cubic In2La6O [Fm-3m, cubic] / PBEsol / magnetic moment per atom: 0.00 μ_B/atom